HSE06 predicts that KAg3ZrSe4 (P-43m) (+1.6% uniaxial strain along [110], other dimensions held) has a lowest q = 0 optical phonon frequency ν$_{opt}$ (minus sign if imaginary) of 39.59 1/cm.
r²SCAN gives Ti$_{3}$TaN (Pm-3m, No. 221) a lowest q = 0 optical phonon frequency ν$_{opt}$ (minus sign if imaginary) of 183.1 1/cm.
HSE06 gives Cd$_{2}$Fe$_{3}$Si (R-3m, No. 166) a lowest q = 0 optical phonon frequency ν$_{opt}$ (minus sign if imaginary) of 108.2 1/cm.
HSE06 gives Y4Rh3Pd (P4/mmm) a lowest q = 0 optical phonon frequency ν$_{opt}$ (minus sign if imaginary) of 87.04 1/cm.
PBEsol predicts that indium tantalate (C2/m, No. 12) (on the lattice of InVO4) has a lowest q = 0 optical phonon frequency ν$_{opt}$ (minus sign if imaginary) of -69.51 1/cm, an average high-frequency dielectric constant of 3.843 and a mean long-wavelength refractive index of 1.960.
PBEsol predicts that Sr$_{6}$SiGeO$_{2}$ (P4/mmm, No. 123) has a lowest q = 0 optical phonon frequency ν$_{opt}$ (minus sign if imaginary) of 54.42 1/cm.
PBEsol gives Zn3Se2Te (Imm2) (+3% biaxial strain in the (001) plane) a lowest q = 0 optical phonon frequency ν$_{opt}$ (minus sign if imaginary) of 60.41 1/cm.
PBEsol predicts that VMo3Cu4Al4 (I4mm) (at 4 GPa) has a lowest q = 0 optical phonon frequency ν$_{opt}$ (minus sign if imaginary) of 15.62 1/cm.
PBEsol gives MgCdS2 (P4/mmm) (on the lattice of MgCdSe2) a lowest q = 0 optical phonon frequency ν$_{opt}$ (minus sign if imaginary) of 63.23 1/cm.
r²SCAN predicts that RbAlSe$_{2}$ (I4/mcm, No. 140) has a lowest q = 0 optical phonon frequency ν$_{opt}$ (minus sign if imaginary) of 54.52 1/cm, a Tr(κ$_{L}$)/3 at 300 K of 2.725 W/mK, a lattice contribution to the thermal conductivity normal to the c axis at 300 K of 1.117 W/mK, a c-axis lattice thermal conductivity at 300 K of 5.942 W/mK and an average lattice thermal conductivity of the isotopically pure crystal at 300 K of 2.763 W/mK.
r²SCAN predicts that BaSi$_{4}$O$_{9}$ (C2, No. 5) has a lowest q = 0 optical phonon frequency ν$_{opt}$ (minus sign if imaginary) of 35.13 1/cm, an average high-frequency dielectric constant of 2.942 and a mean long-wavelength refractive index of 1.715.
r²SCAN predicts that Ca$_{2}$LaTaO$_{6}$ (R-3, No. 148) (+0.8% biaxial strain in the (0001) plane) has a lowest q = 0 optical phonon frequency ν$_{opt}$ (minus sign if imaginary) of 117.9 1/cm, an average high-frequency dielectric constant of 4.058, a mean long-wavelength refractive index of 2.014 and a Δn (n$_{e}$ − n$_{o}$) of -0.014.
HSE06 gives V$_{3}$Mo$_{3}$Pd$_{2}$ (R32, No. 155) a lowest q = 0 optical phonon frequency ν$_{opt}$ (minus sign if imaginary) of 104.9 1/cm.
SG4 predicts that Ta3In (Pm-3n) (at 6 GPa) (remark: doubtful) has a lowest q = 0 optical phonon frequency ν$_{opt}$ (minus sign if imaginary) of 71.91 1/cm.
r²SCAN+D3(BJ) predicts that MgY$_{2}$Te$_{4}$ (R-3m, No. 166) has a lowest q = 0 optical phonon frequency ν$_{opt}$ (minus sign if imaginary) of 33.09 1/cm.
BEEF-vdW predicts that Ni$_{2}$AuCd (P4/mmm, No. 123) (-0.5% uniaxial strain along [100]) has a lowest q = 0 optical phonon frequency ν$_{opt}$ (minus sign if imaginary) of 77.07 1/cm.